GaTeI in P3m1 by r2SCAN+rVV10 => electron DOS mass 0.19 m0, electron effective mass in the lightest direction 0.15 m0, electron effective mass in the heaviest direction 0.34 m0, interband spacing to the next-higher band at the electron band edge 2.95 eV, m*$_{DOS}$,h 2.67 m0, hole effective mass in the lightest direction 1.28 m0
Mo$_2$AsSb in P-6m2, no. 187 by r2SCAN meta-GGA => volume 17.8 A^3/atom
vanadium tungsten molybdenum boride VW$_2$MoB$_6$ in Amm2, no. 38 by r2SCAN meta-GGA => E$_{form}$ -0.46 eV per atom
hexagonal CdSe, -3% biaxial strain in the (0001) plane by DFT (PBEsol) => computed energy gap 0.41 eV [expt.: unstrained CdSe (P63mc): band gap = 1.7 eV (300 K)]
AgAuPb$_3$Bi intermetallic in C2, no. 5 by r2SCAN meta-GGA => calculated density 11.92 g/cm³, energy above the lowest-energy combination of other phases 33 meV atom⁻¹, cohesive energy 2.85 eV per atom, electronic DOS g(E$_F$) 0.42 per eV per atom
NaMgAs in P4/nmm by rev-vdW-DF2 => computed smallest direct gap 1.02 eV
Pb$_3$I$_5$Cl in P-1, no. 2 by DFT (PBE) => E$_{form}$ -0.74 eV per atom
LiAgAu2 in P4/mmm by r2SCAN meta-GGA => E$_{form}$ -0.32 eV per atom
potassium palladium phosphide K$_2$PdP$_2$ in Cmcm, no. 63 by HSE06, on r2SCAN+rVV10's cells => HSE06 bandgap pressure coefficient dE_g/dP -48.4 meV per GPa
LaCo3 in R-3m by r2SCAN meta-GGA => largest atom-resolved magnetic moment 1.90 μB, magnetization 0.00 T, modulus of the electron spin polarization P(E$_F$) 0.0 %, energy of the lowest non-ferromagnetic order relative to the ferromagnetic state -15.7 meV per magnetic atom
barium thorium titanium oxide BaThTi$_2$O$_6$ in Pmc2$_1$, no. 26 by r2SCAN+U => volume 13.0 A^3/atom
alpha-HGaO2 in Pnma, +1.5% uniaxial strain along [010], other dimensions held by HSE06@PBE => computed energy gap 5.14 eV [expt.: HGaO2 (α, Pnma): optical gap = 5.27 eV (direct allowed transition, sol-gel dip-coated film on quartz, UV-VIS absorption)]
TmOCl in P4/nmm by DFT (PBE) => calculated density 6.22 g/cm³
Mg4InSbTe4 in R3m by HSE06 hybrid DFT => computed smallest direct gap 1.49 eV
Tl2Ca3O6 in C2/m by r2SCAN meta-GGA => E$_{form}$ -2.08 eV per atom
cesium lithium vanadium sulfide Cs$_2$LiVS$_4$ in Fddd, no. 70 by r2SCAN meta-GGA => E$_{form}$ -1.42 eV per atom
zirconium tungsten nitride ZrWN in P3m1, no. 156 by DFT (PBEsol) (remark: doubtful) => intrinsic resistivity at 300 K 18.8 μΩ cm
lithium beryllium aluminum sulfide LiBe$_3$AlS$_5$ in C222$_1$, no. 20 by r2SCAN meta-GGA => E$_{form}$ -1.27 eV per atom
titanium niobium carbide TiNbC in R3m, no. 160 by MACE-MPA-0 (machine-learned potential) (remark: without LO-TO splitting) => top zone-centre optical mode 564 cm-1
LiLaGeS$_4$ in P2$_1$, no. 4 by r2SCAN meta-GGA => calculated density 3.28 g/cm³, cohesive energy 4.45 eV per atom
AlB2-type TiB$_2$ by DFT (PBE) (remark: without LO-TO splitting) => top zone-centre optical mode 881 cm-1
SrMg2N2 in P-3m1 by r2SCAN's bands with HSE06's correction to the gap (with spin-orbit coupling) => computed fundamental gap including spin–orbit effects 2.95 eV
lanthanum scandium nitride LaSc$_3$N$_4$ in Cmmm, no. 65 by r2SCAN meta-GGA => compression modulus 179 GPa
BaScGeH in P-6m2 by DFT-LDA => E$_{form}$ -0.65 eV per atom